At the r2SCAN level, Ta2O4TeI (space group Cm) shows a M_tot of 0.00 μB per formula unit.
At the r2SCAN level, LaCo₆Sn₄ intermetallic (space group P6̄m2, hexagonal) shows a M_tot of 8.99 μB per formula unit.
At the r2SCAN+rVV10 level, the manganese indium fluoride MnIn₂F₆ (space group P1̄, triclinic) shows a M_tot of 0.00 μB per formula unit.
At the rev-vdW-DF2 level, CrSb₂Se₆ (space group R3, rhombohedral) (remark: another spin order may be lower) shows a M_tot of 2.03 μB per formula unit.
According to r2SCAN+rVV10, ZrOS (space group P3m1) has a M_tot of 0.00 μB per formula unit.
According to PBEsol, Ru3Co5 (space group Pmm2) (remark: another spin order may be lower) has a M_tot of 6.25 μB per formula unit.
According to r2SCAN, AcAsO (space group Cmcm, orthorhombic) has a M_tot of 0.00 μB per formula unit.
At the r2SCAN+U level, SrGe2VO6 (space group C2/c) shows a M_tot of 0.00 μB per formula unit.